Compound; Space group; System; Functional; Remark; Result
C2Cl16Si6; #2; under an applied pressure of 4.5 GPa; DFT (LDA); -; average electron effective mass 0.96 m_0
CaLuTeSe; #160; -; DFT (PBEsol); without LO-TO splitting; highest phonon wavenumber at q = 0 (without LO–TO splitting) 203 cm⁻¹
InGa3Sb3As; #160; -; DFT (r2SCAN); -; heat of formation -0.3 eV/atom
CaMgTi2O6; #15; -; DFT (r2SCAN); -; "energy above the convex hull 71 meV/atom; E_coh per atom 6.29 eV/atom; density ρ 3.40 g/cm^3"